First-principles data

We ran GGA-PBEsol on Mn2V in I4/mmm, No. 139 and found that its elastic stiffness constant C13 is 166.8 GPa, its elastic stiffness constant C33 is 484.8 GPa, its elastic stiffness constant C44 is 101.3 GPa, its Poisson's ratio (Hill) is 0.305, its speed of sound (longitudinal, polycrystalline) is 7.406 km/s and its aggregate shear-wave velocity VS is 3.925 km/s.

When Al4GaAs2P3 in I-4m2, No. 119 is calculated with GGA-PBEsol, the elastic stiffness constant C13 is 60.51 GPa, the elastic stiffness constant C33 is 118.0 GPa, the elastic stiffness constant C44 is 56.94 GPa, the Poisson's ratio (Hill) is 0.268, the hardness (Vickers, empirical estimate) is 6.654 GPa and the speed of sound (longitudinal, polycrystalline) is 6.528 km/s.

We ran PBEsol+U on TiBaLi2O4 in I-42m, No. 121 and found that its elastic stiffness constant C13 is 48.56 GPa, its elastic stiffness constant C33 is 116.4 GPa, its elastic stiffness constant C44 is 23.68 GPa, its Poisson's ratio (Hill) is 0.321, its speed of sound (longitudinal, polycrystalline) is 5.450 km/s and its aggregate shear-wave velocity VS is 2.799 km/s.

We ran GGA-PBEsol on Ga4Mn2Sc in I4/mmm, No. 139 and found that its elastic stiffness constant C13 is 44.44 GPa, its elastic stiffness constant C33 is 267.1 GPa, its elastic stiffness constant C44 is 46.83 GPa, its largest atomic spin magnetic moment is 2.108 μ_B, its Poisson's ratio (Hill) is 0.261 and its speed of sound (longitudinal, polycrystalline) is 5.394 km/s.